Computed values

orthorhombic Ti2IrPt5 in Pbam / r2SCAN meta-GGA / density of electronic states at εF: 0.44 per eV per atom